Calculated properties

crystal; symmetry; functional; remark; result
clausthalite (PbSe); -; GGA-PBEsol; -; "volume of the unit cell 226.3 Å³; number of formula units Z 4; volume per atom 28.29 Å³"
lead tin oxide (Pb₂SnO₃); P2₁/m; LDA; -; "volume of the unit cell 223.6 Å³; number of atoms in the cell 12"
intermetallic ScZnAl; P6₃/mmc; r²SCAN; -; "volume of the unit cell 106.0 Å³; number of formula units Z 2; volume per atom 17.66 Å³"
intermetallic WMnZn; Ama2; r²SCAN; -; "volume of the unit cell 310.8 Å³; number of atoms in the cell 24"
intermetallic ThPtPb; P6̄2m; SevenNet-0 (machine-learned potential); doubtful: it relaxed to a cell whose proportions differ from the given one's by over 8%; "volume of the unit cell (9 atoms) 221.4 Å³; volume per atom 24.59 Å³"
cesium potassium indium hydride (Cs₂KInH₄); Cm; r²SCAN; -; "volume of the unit cell 425.7 Å³; number of atoms in the cell 16"
strontium copper sulfide (SrCuS₂); Cmcm; GGA-PBEsol; -; "volume of the unit cell (Z = 4) 355.9 Å³; volume per atom 22.24 Å³"
lutetium tin oxide (Lu₃SnO); Pm3̄m; r²SCAN; -; "volume of the unit cell 99.85 Å³; number of atoms in the cell 5"
intermetallic SrMgZnGa₂; I4̄m2; vdW-DF-cx; -; volume of the unit cell (10 atoms) 218.3 Å³
hafnium tantalum niobium nitride (HfTaNbN₃); I4mm; r²SCAN; -; "volume of the unit cell 132.9 Å³; number of atoms in the cell 12"
magnesium aluminum telluride (MgAl₂Te₄); R3̄m; PET-MAD-S 1.6+D3(BJ) (machine-learned potential); -; "volume of the unit cell (hexagonal axes) 640.7 Å³; number of formula units Z 3"
Zr8Co2NiPd; P422; EAM (force field); -; "volume of the unit cell (12 atoms) 226.8 Å³; volume per atom 18.90 Å³"
intermetallic MgHfAl; P3̄1m; r²SCAN; -; "volume of the unit cell 712.4 Å³; number of atoms in the cell 36"
Ge; P43212; r²SCAN; -; volume of the unit cell (12 atoms) 250.5 Å³
platinum telluride (PtTe₂); P3̄m1; rev-vdW-DF2; -; "volume of the unit cell 75.39 Å³; number of formula units Z 1"
niobium vanadium silicide (NbVSi); P3m1; r²SCAN; -; "volume of the unit cell (3 atoms) 48.01 Å³; volume per atom 16.00 Å³"
silver copper fluoride (AgCuF₆); R3̄; HSE06+D3; -; volume of the unit cell (hexagonal axes, Z = 3) 293.3 Å³
SnSO₄; Pnma; GGA-PBEsol; -; volume of the unit cell (24 atoms) 333.4 Å³
Cs₂(N₃)Br; I4/mmm; r2SCAN+rVV10; -; "volume of the unit cell 329.9 Å³; number of atoms in the cell 12; volume per atom 27.49 Å³"
BeAg₂SnTeSe₃; P1; SOGGA; -; "volume of the unit cell 198.4 Å³; number of atoms in the cell 8"
intermetallic Co₃NiAl₈; Pm3̄m; r²SCAN; -; volume of the unit cell (Z = 1) 177.6 Å³
intermetallic BaSr₃Zn₂; P4mm; PET-OMat-S (machine-learned potential); -; "volume of the unit cell 235.1 Å³; number of formula units Z 1"
SnSi₃Ge₄; Cm; GGA-PBE; -; "volume of the unit cell 381.2 Å³; number of formula units Z 2"
strontium cobalt manganese oxide (Sr₉Co₂Mn₅O₂₁); C2/c; r2SCAN+U; -; volume of the unit cell (Z = 4) 1911 Å³